First-principles data

ordered K1.5Na0.5MgSn (space group Pm) was studied in r²SCAN, where its CBM effective mass equals 0.39 m0.

Within HLE17, ordered K2S0.5Se0.5 (space group R-3m) is found to have a CBM effective mass of 0.43 m0.

Within r2SCAN+rVV10, Ba3Al2P4 (space group C2/c) is found to have a CBM effective mass of 1.20 m0.

Sr2MgSi2O7 (space group P2_1/c) was studied in r²SCAN, where its CBM effective mass equals 0.46 m0.

Within PBEsol, Ca8BiAsTe4Br2 (space group C222) is found to have a CBM effective mass of 0.31 m0.

Within r2SCAN+U, ZrWO4 (space group I41/amd) is found to have a CBM effective mass of 1.30 m0.

ordered Mg0.25Cd0.25Zn0.5O (space group P3m1) was studied in PBEsol, where its CBM effective mass equals 0.16 m0.

Within HSE06, ZnInGaSe3Te (space group P1) (-2.4% uniaxial strain along [100]) is found to have a CBM effective mass of 0.16 m0.